Crystal & Symmetry & System & Functional & Result \\
\hline
NaCl & P63/mmc & temperature: 300 & Boltzmann equation in PET-MAD, on a structure that the potential relaxed and DFT didn't & average fractional linewidth Γ/ω at room temperature from the phonon BTE with an ML potential 4.49 % \\
Zn₁₃Sb₁₀ & C2, No. 5 & temperature: 300 & Boltzmann equation in PET-MAD, on a structure that the potential relaxed and DFT didn't & average fractional linewidth Γ/ω at room temperature from the phonon BTE with an ML potential 11.36 % \\
Ni₂GeO₄ & Pnma, No. 62 & temperature: 300 & Boltzmann equation in PET-OMat, on a structure that the potential relaxed and DFT didn't & average fractional linewidth Γ/ω at room temperature from the phonon BTE with an ML potential 1.79 %; off-diagonal fraction κOD/κL at room temperature (phonon Boltzmann transport, MLFF) 4.33 %; four-phonon scattering fraction for heat-carrying phonons at room temperature (BTE, MLIP) 4.4 %; thermal-conductivity-weighted median phonon mean free path at room temperature from the BTE with a machine-learning interatomic potential 45.7 nm \\
Cs₂HgGeSe₄ & C2/c, No. 15 & temperature: 300 & Boltzmann equation in PET-MAD, on a structure that the potential relaxed and DFT didn't & average fractional linewidth Γ/ω at room temperature from the phonon BTE with an ML potential 10.81 % \\
Sr₈O₉ & I4/mmm, No. 139 & temperature: 300 & Boltzmann equation in PET-MAD, on a structure that the potential relaxed and DFT didn't & average fractional linewidth Γ/ω at room temperature from the phonon BTE with an ML potential 10.76 % \\
Tl₂PbS₂ & R3̄m, No. 166 & temperature: 300 & Boltzmann equation in PET-MAD, on a structure that the potential relaxed and DFT didn't & average fractional linewidth Γ/ω at room temperature from the phonon BTE with an ML potential 9.10 % \\